Compound & Symmetry & Functional & Remark & Result \\
\hline
rhombohedral Mg$_{3}$In$_{2}$Se$_{6}$ & No. 146 & r2SCAN & - & powder d$_{eff}$ 12.0 pm/V; largest second-harmonic generation d coefficient for all-parallel polarisations 18.9 pm/V; Miller δ 0.148 pm/V \\
Ag2GaBS4 & I-4 & r2SCAN & without LO-TO splitting & maximum zone-center phonon frequency (no LO-TO splitting) 603 cm^-1 \\